First-principles data

Compound, Symmetry, Method, Frequency of the strongest IR mode [cm^-1], Intensity of the strongest infrared line [km/mol], sum of IR intensities [km/mol], Highest polar LO phonon frequency [cm^-1], experiment
MoTe2O7, P21/c, r2SCAN, 605, 1236, 10207, 950, -
MnP4O11, P21/c, r²SCAN+U and HSE06, 922, 2036, 11717, 1406, -
Ag2Zn3F8, C2/m, r2SCAN, 318, 554, 2553, 455, -
CaLaFeSnO6, Pc, r²SCAN+U and HSE06, 288, 940, 9362, 693, -
LiCeO2, P21/c, r²SCAN+U and HSE06, 240, 849, 3256, 665, -
BiRuO4, Pc, r²SCAN and PBEsol+U, 479, 2282, 12765, 709, -
terbium(III) sulfide (Tb2S3), Pnma, r2SCAN, 207, 633, 2524, 347, -
SrLaAl3O7, Cmm2, r2SCAN, 787, 942, 7891, 960, -
InSb3F18, P-3c1, r²SCAN+rVV10 and r²SCAN, 520, 699, 4175, 727, -
norrishite (KLiMn2Si4O12), -, r²SCAN+U and HSE06, 961, 2518, 13181, 1124, -
silver(I) arsenate (Ag3AsO4), C2/c, r2SCAN, 768, 687, 3055, 810, -
chlorargyrite (silver chloride), -, r2SCAN, 115, 217, 217, 179, zone-centre LO phonon = 196 cm⁻¹ (NaCl type)
PtN2S2, C2/m, r²SCAN+rVV10 and r²SCAN, 319, 152, 296, 333, -
Rb2Hg2PdCl8, C2/m, r²SCAN+rVV10 and r²SCAN, 324, 324, 955, 345, -
SrGeO3, P212121, r2SCAN, 284, 304, 2587, 854, -
TiRuAl2, F-43m, r2SCAN, 192, 3532, 3581, 386, -
CuGaSnS4, I-4, r2SCAN, 322, 827, 1783, 375, -
MnTaO3F, P-1, r²SCAN+U and HSE06, 616, 1335, 5004, 1009, -
Ba2LaGaS5, P-1, r²SCAN+rVV10 and r²SCAN, 199, 540, 3291, 389, -
Sm3NiAlS7, P63, r²SCAN and HSE06, 210, 981, 5499, 498, -
lanthanum yttrium sulfide (LaYS3), Pnma, r²SCAN+rVV10 and r²SCAN, 195, 366, 3014, 367, -
CaFe2O4-type BaLa2O4, -, r2SCAN, 194, 1957, 6266, 549, -
GaAl2VO6, R3, r²SCAN+U and HSE06, 523, 2217, 8720, 815, -
Rb2LiGaF6, R-3m, r2SCAN, 243, 459, 2139, 554, -